Calculated properties

1. ScYN2 (space group Cmmm, no. 65): DFT (PBEsol) formation enthalpy -1.92 eV/atom
2. bismuth(III) phosphate (BiPO4) (space group P2_13, no. 198): r2SCAN meta-GGA formation enthalpy -2.07 eV/atom; vs expt.: BiPO4 (monoclinic, P21/c): formation enthalpy -1173 kJ/mol
3. Ti2InSn (space group P4/mmm, no. 123): r2SCAN meta-GGA formation enthalpy -0.27 eV/atom
4. AuTaWTe5 (space group P2/c, no. 13): r2SCAN+rVV10 formation enthalpy -0.18 eV/atom
5. γ-silver tungsten oxide: r2SCAN meta-GGA formation enthalpy -1.39 eV/atom; vs expt.: Ag2WO4 (phase not stated): formation enthalpy -221.2 kcal/mol, or -1.37 eV/atom (298 K)
6. C16H32CoN2O16P4 (space group P-1, no. 2): r2SCAN+rVV10 formation enthalpy -0.81 eV/atom
7. Sr3NiFe2O9 (space group P-3m1, no. 164): r2SCAN+U formation enthalpy -2.08 eV/atom
8. YScTi2V2Ir4 (space group C222): WC (remark: doubtful: it includes the strain energy of another functional's geometry) formation enthalpy -0.62 eV/atom